First-principles data

HSE06, with r2SCAN's spin-orbit correction run on GeSiS4 (I-4, #82), wavelength: 248, thickness: 2000, diameter: 50, bias: 3, gap: HSE06, bands: semilocal finished: calculated band gap in the photodiode = 3.64 eV
HSE06, with r2SCAN's spin-orbit correction run on SnMgN2 (Pbam, #55), wavelength: 470, thickness: 500, diameter: 20, bias: 1.2, gap: HSE06, bands: semilocal finished: calculated band gap in the photodiode = 2.03 eV
HSE06, with r2SCAN's spin-orbit correction run on NaKSb2O6 (R-3, #148), wavelength: 248, thickness: 2000, diameter: 50, bias: 3, gap: HSE06, bands: semilocal finished: calculated band gap in the photodiode = 3.99 eV
HSE06, with r2SCAN's spin-orbit correction run on Ba2Zr3S8 (C2/m) finished: calculated band gap in the photodiode = 2.39 eV
HSE06, with r2SCAN's spin-orbit correction and a shift set by hand run on Zn2HgTe3 (Imm2, #44), wavelength: 670, thickness: 2500, diameter: 30, bias: 5, gap: HSE06, bands: semilocal, shift: 0.54 (remark: with an input set by hand) finished: calculated band gap in the photodiode = 1.58 eV
HSE06, with r2SCAN's spin-orbit correction run on SnZrO3 (R-3, #148), wavelength: 266, thickness: 1000, diameter: 30, bias: 2, gap: HSE06, bands: semilocal finished: calculated band gap in the photodiode = 3.15 eV
HSE06, with r2SCAN's spin-orbit correction run on SnGeSeS (P21/m, #11), wavelength: 670, thickness: 2500, diameter: 30, bias: 5, gap: HSE06, bands: semilocal finished: calculated band gap in the photodiode = 1.27 eV
HSE06, with r2SCAN's spin-orbit correction run on wurtzite BAs (P63mc, #186), wavelength: 355, thickness: 2000, diameter: 50, bias: 3, gap: HSE06, bands: semilocal finished: calculated band gap in the photodiode = 1.66 eV